Simulation summary

CaB2C4 [Amm2] by PBEsol, quasi-harmonic to first order, at constant pressure, with the electrons' part, if any => isobaric heat capacity Cp at 300 K (PBEsol) 83.3 J/(mol K)
zinc-blende Ge0.5Si0.5 by PBEsol, quasi-harmonic to first order, at constant pressure => isobaric heat capacity Cp at 300 K (PBEsol) 21.6 J/(mol K)